Simulation summary

Task: estimate the PET-OMat-S (machine-learned potential) result for Fe (iron) (space group I4/mmm, no. 139) (remark: doubtful).
Answer: volume of the unit cell (2 atoms) 20.66 Å³ and volume per atom 10.33 Å³

Task: estimate the r2SCAN result for Au2Sc3Zn3 (space group P-62m, no. 189).
Answer: volume of the unit cell 150.7 Å³, number of atoms in the cell 8 and volume per atom 18.84 Å³

Q: What does HSE12 give for Ca3GeO5 (space group P-43m, no. 215)?
A: The volume of the unit cell (9 atoms) is 128.7 Å³ and the volume per atom is 14.30 Å³.

Task: estimate the optB88-vdW result for BIn2O12P3 (space group P63/m, no. 176).
Answer: volume of the unit cell (Z = 2) 456.8 Å³

Task: estimate the r2SCAN result for ThTc2 (space group P63/mmc).
Answer: volume of the unit cell (12 atoms) 231.7 Å³

Q: What does r²SCAN+rVV10 give for KP2RbZn2 (space group P-3m1, no. 164)?
A: The volume of the unit cell is 148.1 Å³ and the number of atoms in the cell is 6.

Task: estimate the r2SCAN result for pyrochlore Cd2O7Re2.
Answer: volume of the unit cell 1071 Å³ and number of atoms in the cell 88

Q: What does MACE-MPA-0 (machine-learned potential) give for Hf2W (space group I4/mmm, no. 139)?
A: The volume of the unit cell (Z = 2) is 121.8 Å³.

Q: What does SCAN+rVV10 give for Cd2B (space group P-3m1)?
A: The volume of the unit cell is 94.89 Å³ and the number of atoms in the cell is 6.

Q: What does PET-OMat-S (machine-learned potential) give for LaFe3Si2 (space group P6/mmm) (remark: not the ground state)?
A: The volume of the unit cell is 88.85 Å³ and the number of atoms in the cell is 6.

Task: estimate the r²SCAN+rVV10 result for Tl2AlF5 (space group P4/mmm).
Answer: volume of the unit cell (8 atoms) 141.3 Å³

Q: What does BEEF-vdW give for GaS2 (space group P-1)?
A: The volume of the unit cell (Z = 2) is 153.8 Å³.